Computed values

r2SCAN meta-GGA predicts that cobalt thiogallate (CoGa2S4) (I-42m, tetragonal) has an ω_max of 390 cm⁻¹, a highest zone-center longitudinal optical phonon frequency of 387 cm⁻¹, a phonon band center of 231 cm⁻¹, a Debye temperature θD from the average phonon frequency of 444 K, a maximum phonon gap width Δω_max of 33 cm⁻¹ and a zero-point energy (ZPE) of 43.0 meV/atom.

r2SCAN meta-GGA predicts that KLi6SbO6 (R-3m) has a r2SCAN band gap without spin-orbit coupling of 4.15 eV.